Computed values

| crystal | space group | case | method | remark | result |
|---|---|---|---|---|---|
| MgNb$_{2}$O$_{6}$ | C2/m, No. 12 | - | r2SCAN | - | electrons per atom (filled shells, Nb 4d) 2.5; band centre from the valence band top (filled shells, Nb 4d) -3.16 eV; electrons per atom (filled shells, O 2p) 4.9; band centre from the valence band top (filled shells, O 2p) -1.85 eV |
| C3H4Cl2CuN2S | P21/c | - | r²SCAN+rVV10 | - | elastic constant (C11) 17.4 GPa; elastic constant (C12) 16.9 GPa; elastic constant (C13) 18.8 GPa; elastic constant (C22) 30.6 GPa; elastic constant (C23) 21.5 GPa; elastic constant (C33) 52.0 GPa |
| BaBiSb | P21/m | - | r²SCAN+rVV10 | - | electrons per atom (filled shells, Sb 5s) 1.8; band centre from the Fermi level (filled shells, Sb 5s) -9.42 eV; electrons per atom (filled shells, Sb 5p) 3.9; band centre from the Fermi level (filled shells, Sb 5p) -2.76 eV |
| LiCuHgSnS4 | I-4 | - | AM05 | - | volume 21.9 Å³ per atom |
| Sc$_{3}$InS$_{6}$ | R3, No. 146 | substitutional Sm impurity at the In site, in the growth that favours it most | r²SCAN with HSE06 band edges | - | formation energy with Fermi level in mid gap 0.32 eV |
| HfTi$_{5}$N$_{6}$ | C2/m, No. 12 | - | r2SCAN | - | states at the Fermi level per eV per atom of its element (Hf 5d) 0.26; states at the Fermi level per eV per atom of its element (Ti 3d) 0.78; states at the Fermi level per eV per atom of its element (N 2p) 0.11 |
| Pt$_{2}$CuAg | R$\bar{3}$m, No. 166 | - | r²SCAN+rVV10 | - | formation energy -0.13 eV per atom |
| Ba$_{4}$Hf$_{3}$O$_{10}$ | I4/mmm, No. 139 | - | r2SCAN | without LO-TO splitting | highest zone-center phonon frequency 709 cm⁻¹ |
| ZB InP | - | at 600 K | r²SCAN+rVV10 | - | cubic forces at classical thermal displacements percent of harmonic 25; four phonon percent of heat carrying phonons scattering 45; tunnelling percent of conductivity 1 |
| YZnNS | R$\bar{3}$m, No. 166 | - | r2SCAN | - | calculated band gap 1.28 eV |
| normal spinel Mg2TiO4 | Fd-3m | Li on Mg's site | DD-RSH-CAM | further charges may be stable | transition level above valence band (0/-1) 2.27 eV; transition level below conduction band (0/-1) 6.03 eV |
| Nb$_{3}$Cr$_{2}$Ru | P4/mmm, No. 123 | - | r2SCAN | - | plasma frequency 5.09 eV; rms Fermi velocity 5.58 ×10⁵ m/s; resistivity times mean free path 11.7 ×10⁻¹⁶ Ω m²; lowest plasma frequency 4.50 eV; highest plasma frequency 5.36 eV; resistivity times mean free path along best axis 10.5 ×10⁻¹⁶ Ω m² |
| Hf$_{3}$S$_{3}$Se$_{2}$Te | R3, No. 146 | - | PET-OMAD-S+D3(BJ) (machine-learned potential) | - | bulk modulus 42 GPa |
| film of Cd(0001) on SrHfO$_{3}$(001) (orthorhombic perovskite type) | - | - | r²SCAN+rVV10 | - | spacing 2.48 Å |
| Sc5Ir2 | C2/c | 193Ir Mössbauer spectrum | r2SCAN | - | isomer shift against Ir metal (Ir) 2.96 mm/s |
| Bi2TeI | R-3m | electrons | HSE06 + SOC | - | Seebeck coefficient at 900 K (doping 1e+18 per cm³) 10 μV/K; Seebeck coefficient at 900 K (doping 1e+21 per cm³) -53 μV/K |